Calculations on Ag5ScF8 [C2] with HSE06 with independent particles yield a Abbe number on HSE06's bands of 33.1, an electronic permittivity by independent particles on HSE06's bands of 2.80 and an absorption coefficient at 193 nm on HSE06's bands of 14.63 per μm.